crystal  functional  remark  insulator density [g/cm³]  insulator's optical permittivity
a-Sc0.6Ti0.4O1.24N0.31 deposited on GaN  r2SCAN meta-GGA  a learned potential made the glass  3.693  5.086
amorphous Ga0.7Ti0.3O1N0.43 on monolayer MoS2  r2SCAN meta-GGA  a learned potential made the glass; this method failed its lab check  4.451  4.398
amorphous B2Si2O7 on monolayer MoS2  r2SCAN meta-GGA  a learned potential made the glass; this method failed its lab check  1.890  2.024
a-Al0.5Ta0.5O1.45N0.36 deposited on InP  r2SCAN meta-GGA  a learned potential made the glass; this method failed its lab check  5.864  3.934
amorphous Si0.6Zr0.4O1.45N0.36 on GaN  r2SCAN meta-GGA  a learned potential made the glass  3.478  3.313
a-Si0.8Sc0.2O1.9 deposited on Si  r2SCAN meta-GGA  a learned potential made the glass; this method failed its lab check  2.397  2.375
a-Ba0.5Si0.5O0.91N0.39 deposited on GaN  r2SCAN meta-GGA  a learned potential made the glass  4.320  3.249
a-B0.5Si0.5O1.07N0.46 deposited on GaN  r2SCAN meta-GGA  a learned potential made the glass  2.163  2.497